compound  space group  case  method  remark  result
Bi2Ca2SeSr2  I4/mmm  conduction electrons  HSE06 + spin-orbit coupling  -  S at carrier concentration 1e+18 cm⁻³ and T = 600 K -286 uV/K; S at carrier concentration 1e+20 cm⁻³ and T = 600 K -82 uV/K
B4Mn  Pnnm  at 600 K  DFT-r2SCAN  -  frequency at which the normalised accumulated lattice thermal conductivity reaches 50% 178 cm-1; frequency at which the normalised accumulated lattice thermal conductivity reaches 90% 408 cm-1
Br8Fe2SrTl  P1  -  r2SCAN+U+rVV10  -  E_form -1.12 eV/atom
trigonal ZrTe2(0001) on top of trigonal La2O3(01-11), lattice match 2  -  -  r2SCAN+rVV10  this method failed a lab check: work of separation  separation work 0.391 J/m²
BCu2InSe4  I-4  Cu vacancy, site 2c at 0 0.5 0.25  DFT-HSE06  -  (0/−1) acceptor level above the valence band 0.09 eV; (0/−1) acceptor level below the conduction band 1.63 eV
Mg5S4Te  I-4m2  +2% biaxial strain in the (001) plane  DFT-HSE06  -  calculated band-gap energy 2.73 eV
La2Zn2Si  C2/m  -  DFT-r2SCAN  -  ħω_p (intraband, unscreened) 2.28 eV; lowest of the three principal unscreened plasma energies 2.02 eV; lowest plasmon energy 12.55 eV; solar absorptance of an opaque sample 47 %; luminous transmittance of a 10 nm thick film 26 %; width of the hyperbolic frequency range 0.00 eV
PdPtAuZn  P4mm  -  DFT-r2SCAN  -  volume 15.1 Å3/atom
Ba3Se4Zn  R-3c  -  AM05  -  effective mass of electrons 0.76 m₀
Co2PtTe6  P-31m  -  r2SCAN+rVV10  -  ⟨ε2^inter⟩ (800–2500 nm) 23
Co6ZrSi4  P-6m2  neutral H interstitial, 33-atom cell  r2SCAN+rVV10  -  D(E) averaged from about 0.4 eV below to about 0.4 eV above EF 0.584 states/eV per atom
NaCa2AsO  P4/mmm  -  DFT-PBEsol  -  E_form -1.70 eV/atom
Ag2AlCu4  R3m  Ni incorporated on the Cu sublattice (site 3 of 4), 6.25% Ni  BLYP  -  D(E) averaged from about 0.4 eV below to about 0.4 eV above EF 0.298 states/eV per atom
Ba2FeO6Zr  Fm-3m  -  SCAN  -  D(E) averaged from about 0.2 eV below to about 0.2 eV above EF 0.425 states/eV per atom; spin polarization near the Fermi level -100 %; highest spin moment of any atom 1.620 Bohr magnetons
2H-Se2W  -  complex formed by a Se vacancy and P incorporated on the Se sublattice  DFT-HSE06  -  M_tot (q = 0) 1 Bohr magnetons; M_tot (q = -1) 0 Bohr magnetons
Ag4B2GaS8Sc  C2  -  DFT-r2SCAN  -  E_form -0.65 eV/atom